Simulation summary

ZnNi2O4 [I41/amd, no. 141], temperature: 300 / HSE06 hybrid DFT / proportion of heat-carrying phonon scattering due to 4-phonon interactions at 300 K (Peierls-Boltzmann equation, HSE06 hybrid functional) 3.2 % / phonon mean free path at 50% cumulative lattice thermal conductivity at 300 K (BTE, HSE06) 130.3 nm / κL enhancement of the isotopically pure crystal over natural abundance at 300 K in HSE06 3.8 %